Simulation summary

TiIr7 (Fm-3m), under biaxial strain of +1% in the (001) plane | HSE06 | wavenumber of the lowest-lying optical phonon at the Brillouin zone centre (negative if imaginary): 103.6 cm-1
Sb2CrO2S3 (I4/mmm) | r2SCAN | wavenumber of the lowest-lying optical phonon at the Brillouin zone centre (negative if imaginary): 38.28 cm-1
NbW4Mo (C2/m), +1.5% uniaxial strain along [010] | MACE-MPA-0 (machine-learned potential) | wavenumber of the lowest-lying optical phonon at the Brillouin zone centre (negative if imaginary): 146.5 cm-1
ordered BaS0.25Se0.75 (P4/mmm) | PBEsol | wavenumber of the lowest-lying optical phonon at the Brillouin zone centre (negative if imaginary): 37.30 cm-1 | orientationally averaged electronic relative permittivity εr,∞: 5.380 | mean linear expansion coefficient α at 300 K: 13.94 ×10⁻⁶ K⁻¹ | CTE perpendicular to c at 300 K: 14.56 ×10⁻⁶ K⁻¹ | CTE ∥ c at 300 K: 12.70 ×10⁻⁶ K⁻¹ | mode-averaged Grüneisen parameter at T = 300 K: 1.475
Mg2Y2LuIn (P-3m1), under biaxial strain of -0.75% in the (0001) plane | PET-OMAD-S (machine-learned potential) | wavenumber of the lowest-lying optical phonon at the Brillouin zone centre (negative if imaginary): 69.48 cm-1
SrIrZn2 (R3m), under biaxial strain of -1.5% in the (0001) plane | HSE12s | wavenumber of the lowest-lying optical phonon at the Brillouin zone centre (negative if imaginary): 68.96 cm-1
ordered BaCdSi0.25Ge0.75 (I4mm) | PBEsol | wavenumber of the lowest-lying optical phonon at the Brillouin zone centre (negative if imaginary): 58.79 cm-1
Sn3SeTe2 (I4/mmm) | PET-OMAD-S (machine-learned potential) | wavenumber of the lowest-lying optical phonon at the Brillouin zone centre (negative if imaginary): -52.65 cm-1
V3Se (Pm-3n) | HSE03 | wavenumber of the lowest-lying optical phonon at the Brillouin zone centre (negative if imaginary): 156.4 cm-1
NaZr2AsTe2 (R-3m) | HSE06 | wavenumber of the lowest-lying optical phonon at the Brillouin zone centre (negative if imaginary): 77.38 cm-1
NbWS4 (Amm2) | HSE06+D3(BJ) (remark: doubtful) | wavenumber of the lowest-lying optical phonon at the Brillouin zone centre (negative if imaginary): 40.01 cm-1
Ta2Se3 (P21/m), biaxially strained by -3% in the (010) plane, cell otherwise fixed | r2SCAN | wavenumber of the lowest-lying optical phonon at the Brillouin zone centre (negative if imaginary): 79.05 cm-1